Compound	Space group	Functional	Remark	Result
Ba5Cd2Sb4O2	C2/m	r2SCAN + spin-orbit coupling	The undoped crystal's own electrons and holes change the coefficient by 10 μV/K or more up to 10¹⁸ per cm³ at 300 K, up to 10²⁰ at 600 K and up to 10²⁰ at 900 K, and the second set's often at heavier doping and lower temperature too. Those values, of which some even have their sign reversed, hang on the gap, and on giving electrons and holes the same relaxation time. r2SCAN usually makes a gap too narrow. HSE06 gives these bands a gap of 0.37 eV	relaxation-time-normalized electrical conductivity of the undoped crystal at room temperature 0.14 ×10¹⁸ per Ω m s; relaxation-time-normalized electrical conductivity of the undoped crystal at 600 K 1.4 ×10¹⁸ per Ω m s; relaxation-time-normalized electrical conductivity of the undoped crystal at 900 K 3.7 ×10¹⁸ per Ω m s
tetragonal Hf2NiPtCu2Al2	P-4m2, tetragonal	DFT (r2SCAN)	-	avg. Im ε_inter for λ from 800 to 2500 nm 29
rhombohedral CuFe(PO4)2	R3, rhombohedral	r2SCAN+U	-	mh* (ab plane) 2.4 m_0; hole eff. mass (c direction) 12 m_0
tetragonal Cd2GeSiAs4	I-4, tetragonal	GW (G0W0@r2SCAN)	-	calculated energy gap 1.02 eV